Computed values

compound; space group; system; experimental value; theory; remark; result
Se8 Sn3 Te1; R-3m; 300 K; -; r²SCAN+rVV10; -; "lattice thermal conductivity 4.3 W/(m K); isotopically pure lattice thermal conductivity 4.3 W/(m K); lattice thermal conductivity in 100 nm grains 2.8 W/(m K); lattice thermal diffusivity 2.9 mm²/s; isochoric heat capacity 1.48 MJ/(m³ K); heat capacity weighted anharmonic linewidth percent of frequency 1.9"
Ga1 O1 Sb1 Sr1; P63mc; 300 K; -; r²SCAN; -; "lattice thermal conductivity 6.8 W/(m K); isotopically pure lattice thermal conductivity 6.8 W/(m K); lattice thermal conductivity in 100 nm grains 4.3 W/(m K); lattice thermal diffusivity 4.3 mm²/s; isochoric heat capacity 1.59 MJ/(m³ K); heat capacity weighted anharmonic linewidth percent of frequency 1.4"
Cu2Sb-type manganese aluminum germanide; P4/nmm; 600 K; -; r²SCAN; "metallic, and in good metals electrons carry most of the heat; by PBEsol, their part is 17 W/(m K) at 300 K; the lattice part leaves out scattering by electrons, so may be too high"; "lattice thermal conductivity (a) 5.2 W/(m K); lattice thermal conductivity (b) 5.2 W/(m K); lattice thermal conductivity (c) 4.8 W/(m K)"
Ta2FePtSn2; I-42d; at 600 K; -; r²SCAN; -; "lattice thermal conductivity (a) 5.3 W/(m K); lattice thermal conductivity (b) 5.3 W/(m K); lattice thermal conductivity (c) 4.7 W/(m K)"
low-temperature Ru2Ge3; -; 300 K; -; r²SCAN; -; "lattice thermal conductivity 2.7 W/(m K); isotopically pure lattice thermal conductivity 2.8 W/(m K); lattice thermal conductivity in 100 nm grains 2.0 W/(m K); lattice thermal diffusivity 1.1 mm²/s; isochoric heat capacity 2.52 MJ/(m³ K); heat capacity weighted anharmonic linewidth percent of frequency 1.6"
Ga1 O6 Te1 Y1; P-31c; 600 K; -; r²SCAN; -; "lattice thermal conductivity (a) 5.7 W/(m K); lattice thermal conductivity (b) 5.7 W/(m K); lattice thermal conductivity (c) 4.5 W/(m K)"
cesium mercury selenide (Cs2HgSe2); Pbam; 300 K; -; r²SCAN+rVV10; -; "lattice thermal conductivity 0.50 W/(m K); isotopically pure lattice thermal conductivity 0.51 W/(m K); lattice thermal conductivity in 100 nm grains 0.43 W/(m K); lattice thermal diffusivity 0.49 mm²/s; isochoric heat capacity 1.02 MJ/(m³ K); heat capacity weighted anharmonic linewidth percent of frequency 4.6"
Al2CO; P-4m2; at 300 K; -; r²SCAN; -; "lattice thermal conductivity (a) 58 W/(m K); lattice thermal conductivity (b) 58 W/(m K); lattice thermal conductivity (c) 36 W/(m K)"
Bi1 Cu3 I1 O8 Se2; Pmmn; 300 K; -; r²SCAN+rVV10; -; "lattice thermal conductivity 2.0 W/(m K); isotopically pure lattice thermal conductivity 2.0 W/(m K); lattice thermal conductivity in 100 nm grains 1.6 W/(m K); lattice thermal diffusivity 0.91 mm²/s; isochoric heat capacity 2.20 MJ/(m³ K); heat capacity weighted anharmonic linewidth percent of frequency 2.8"
Dy3Au3Sb4; I-43d; at 600 K; -; r²SCAN; -; "lattice thermal conductivity 0.67 W/(m K); isotopically pure lattice thermal conductivity 0.69 W/(m K); lattice thermal conductivity in 100 nm grains 0.53 W/(m K); lattice thermal diffusivity 0.39 mm²/s; isochoric heat capacity 1.71 MJ/(m³ K); heat capacity weighted anharmonic linewidth percent of frequency 3.6"
lithium ruthenium fluoride (Li2RuF6); P42/mnm; 300 K; -; r²SCAN; -; "lattice thermal conductivity 3.0 W/(m K); isotopically pure lattice thermal conductivity 3.0 W/(m K); lattice thermal conductivity in 100 nm grains 2.6 W/(m K); lattice thermal diffusivity 0.96 mm²/s; isochoric heat capacity 3.13 MJ/(m³ K); heat capacity weighted anharmonic linewidth percent of frequency 4.6"
FeCrF6; R-3; at 300 K; -; r²SCAN+U; -; "lattice thermal conductivity (a) 8.7 W/(m K); lattice thermal conductivity (b) 8.7 W/(m K); lattice thermal conductivity (c) 13 W/(m K)"
lanthanum yttrium vanadium oxide (LaYV2O8); I-4m2; 600 K; -; r²SCAN; -; "lattice thermal conductivity (a) 2.6 W/(m K); lattice thermal conductivity (b) 2.6 W/(m K); lattice thermal conductivity (c) 3.4 W/(m K)"
B7 Co3 I1 O13; R3c; 300 K; -; r²SCAN+U; -; "lattice thermal conductivity 6.5 W/(m K); isotopically pure lattice thermal conductivity 6.5 W/(m K); lattice thermal conductivity in 100 nm grains 4.2 W/(m K); lattice thermal diffusivity 2.7 mm²/s; isochoric heat capacity 2.42 MJ/(m³ K); heat capacity weighted anharmonic linewidth percent of frequency 0.92"
F1 Mg1 Sb1 Sr1; P4/nmm; 600 K; -; r²SCAN; -; "lattice thermal conductivity 1.6 W/(m K); isotopically pure lattice thermal conductivity 1.6 W/(m K); lattice thermal conductivity in 100 nm grains 1.3 W/(m K); lattice thermal diffusivity 0.91 mm²/s; isochoric heat capacity 1.73 MJ/(m³ K); heat capacity weighted anharmonic linewidth percent of frequency 6.0"
LiHo3Ge2O8F2; C2/c; at 300 K; -; r²SCAN; -; "lattice thermal conductivity 2.7 W/(m K); isotopically pure lattice thermal conductivity 2.7 W/(m K); lattice thermal conductivity in 100 nm grains 2.0 W/(m K); lattice thermal diffusivity 1.0 mm²/s; isochoric heat capacity 2.65 MJ/(m³ K); heat capacity weighted anharmonic linewidth percent of frequency 2.8"
B1 Se3 V1; R-3; 600 K; -; r²SCAN+rVV10; "metallic, and in good metals electrons carry most of the heat; the lattice part leaves out scattering by electrons, so may be too high"; "lattice thermal conductivity 3.2 W/(m K); isotopically pure lattice thermal conductivity 3.3 W/(m K); lattice thermal conductivity in 100 nm grains 2.6 W/(m K); lattice thermal diffusivity 1.5 mm²/s; isochoric heat capacity 2.12 MJ/(m³ K); heat capacity weighted anharmonic linewidth percent of frequency 2.7"
Ge1 Pt1 S2 Se1; C2/m; 300 K; -; r²SCAN+rVV10; -; "lattice thermal conductivity 16 W/(m K); isotopically pure lattice thermal conductivity 17 W/(m K); lattice thermal conductivity in 100 nm grains 8.5 W/(m K); lattice thermal diffusivity 9.9 mm²/s; isochoric heat capacity 1.65 MJ/(m³ K); heat capacity weighted anharmonic linewidth percent of frequency 0.59"
strontium tin iridium oxide (SrSnIrO6); P-31c; 600 K; -; r²SCAN; -; "lattice thermal conductivity 2.7 W/(m K); isotopically pure lattice thermal conductivity 2.7 W/(m K); lattice thermal conductivity in 100 nm grains 2.2 W/(m K); lattice thermal diffusivity 1.0 mm²/s; isochoric heat capacity 2.65 MJ/(m³ K); heat capacity weighted anharmonic linewidth percent of frequency 3.2"
orthorhombic arsenic pentoxide; -; 600 K; -; r²SCAN; -; "lattice thermal conductivity (a) 4.0 W/(m K); lattice thermal conductivity (b) 1.4 W/(m K); lattice thermal conductivity (c) 1.7 W/(m K)"
ZnSn(BO3)2; R-3; at 600 K; -; r²SCAN; -; "lattice thermal conductivity 4.9 W/(m K); isotopically pure lattice thermal conductivity 5.1 W/(m K); lattice thermal conductivity in 100 nm grains 3.9 W/(m K); lattice thermal diffusivity 1.4 mm²/s; isochoric heat capacity 3.63 MJ/(m³ K); heat capacity weighted anharmonic linewidth percent of frequency 2.5"
Ca2RhTiO6; P21/c; at 300 K; -; r²SCAN; -; "lattice thermal conductivity (a) 6.0 W/(m K); lattice thermal conductivity (b) 6.0 W/(m K); lattice thermal conductivity (c) 6.8 W/(m K)"
Sr3YbRhO6; R-3c; at 300 K; -; r²SCAN; -; "lattice thermal conductivity 5.3 W/(m K); isotopically pure lattice thermal conductivity 5.3 W/(m K); lattice thermal conductivity in 100 nm grains 3.7 W/(m K); lattice thermal diffusivity 2.1 mm²/s; isochoric heat capacity 2.46 MJ/(m³ K); heat capacity weighted anharmonic linewidth percent of frequency 1.7"
gallium aluminum oxide (GaAl7O12); R-3; 600 K; -; r²SCAN; -; "lattice thermal conductivity (a) 8.8 W/(m K); lattice thermal conductivity (b) 8.8 W/(m K); lattice thermal conductivity (c) 9.5 W/(m K)"
BiPO4; P21/m; at 300 K; -; r²SCAN; -; "lattice thermal conductivity (a) 3.0 W/(m K); lattice thermal conductivity (b) 2.6 W/(m K); lattice thermal conductivity (c) 4.0 W/(m K)"
barium calcium silver sulfide (Ba2CaAg2S4); C2/m; 300 K; -; r²SCAN+rVV10; -; "lattice thermal conductivity (a) 1.0 W/(m K); lattice thermal conductivity (b) 1.5 W/(m K); lattice thermal conductivity (c) 0.96 W/(m K)"
ScGa2MoO6; C2/c; at 300 K; -; r²SCAN+U; -; "lattice thermal conductivity 21 W/(m K); isotopically pure lattice thermal conductivity 21 W/(m K); lattice thermal conductivity in 100 nm grains 9.3 W/(m K); lattice thermal diffusivity 7.9 mm²/s; isochoric heat capacity 2.60 MJ/(m³ K); heat capacity weighted anharmonic linewidth percent of frequency 0.79"
indium(III) selenide (In2Se3); Imm2; 300 K; In2Se3 (α1, hexagonal): thermal conductivity = 1.05 W/(m K) (300 K, lattice part); r²SCAN+rVV10; -; "lattice thermal conductivity 2.6 W/(m K); isotopically pure lattice thermal conductivity 2.6 W/(m K); lattice thermal conductivity in 100 nm grains 2.0 W/(m K); lattice thermal diffusivity 1.9 mm²/s; isochoric heat capacity 1.37 MJ/(m³ K); heat capacity weighted anharmonic linewidth percent of frequency 1.9"
B2 Ca1 O6 Pd1; R-3; 600 K; -; r²SCAN; -; "lattice thermal conductivity 6.8 W/(m K); isotopically pure lattice thermal conductivity 6.9 W/(m K); lattice thermal conductivity in 100 nm grains 5.1 W/(m K); lattice thermal diffusivity 2.1 mm²/s; isochoric heat capacity 3.32 MJ/(m³ K); heat capacity weighted anharmonic linewidth percent of frequency 2.2"
magnesium metavanadate (MgV2O6); C2/m; 300 K; -; r²SCAN; -; "lattice thermal conductivity (a) 2.7 W/(m K); lattice thermal conductivity (b) 4.7 W/(m K); lattice thermal conductivity (c) 3.4 W/(m K)"
Ba1 O8 P2 Rh1; C2/m; 600 K; -; r²SCAN; -; "lattice thermal conductivity 1.3 W/(m K); isotopically pure lattice thermal conductivity 1.3 W/(m K); lattice thermal conductivity in 100 nm grains 1.2 W/(m K); lattice thermal diffusivity 0.48 mm²/s; isochoric heat capacity 2.68 MJ/(m³ K); heat capacity weighted anharmonic linewidth percent of frequency 6.4"
cesium silver neptunium sulfide (CsAgNpS3); Cmcm; 300 K; -; r²SCAN+rVV10; -; "lattice thermal conductivity 2.6 W/(m K); isotopically pure lattice thermal conductivity 2.6 W/(m K); lattice thermal conductivity in 100 nm grains 1.9 W/(m K); lattice thermal diffusivity 1.8 mm²/s; isochoric heat capacity 1.44 MJ/(m³ K); heat capacity weighted anharmonic linewidth percent of frequency 1.6"